Computed values

1. CsKAu4P2 in I-4m2: r2SCAN+rVV10 electron mass (in the ab plane) 0.15 m_e, electron mass (along c) 3.0 m_e
2. Mg4CuAu5 intermetallic in P4/mmm, tetragonal: DFT-r2SCAN interband ε2 (3 eV) 4.1, interband ε2 (5 eV) 3.0